At the r²SCAN level, SiO2 (C2/m) shows a net moment per formula unit of 0.00 μB.

According to r²SCAN, CaEuTi2O6 (Cmmm) (remark: the magnetic order is undecided) has a net moment per formula unit of 6.81 μB.

According to HSE06, alpha-Bi2O2(SeO3) (Aem2) has a net moment per formula unit of 0.00 μB.

According to r²SCAN, Al3 Cl1 Ge3 O12 Tl4 (P63) has a net moment per formula unit of 0.00 μB.

At the PBE level, Sc2BiFeO6 (Cm) (remark: another spin order may be lower) shows a net moment per formula unit of 5.0 μB.

At the rMS-RPBEl level, L21 Co2FeAl shows a net moment per formula unit of 5.0 μB.

At the AM05 level, Cu3Au-type MnPt3 shows a net moment per formula unit of 4.18 μB.

According to PW91, trimanganese silicide (Mn3Si) (Fm-3m) (remark: doubtful) has a net moment per formula unit of 1.08 μB.

At the rev-vdW-DF2 level, Sn2 Te3 (R-3) shows a net moment per formula unit of 0.00 μB.

At the r²SCAN level, AgI (Fm-3m) shows a net moment per formula unit of 0.00 μB.

At the PBEsol level, As1 Cu32 Ga15 Sc16 (Im-3m) shows a net moment per formula unit of 0.00 μB.

According to r2SCAN+U, Co2 Fe1 Mn3 O24 P6 (P1) has a net moment per formula unit of 5.00 μB.